[GFN1-xTB (tight binding)] Ga2Al2As3Bi (space group Pm): unit cell volume (Z = 1) = 211.1 Å³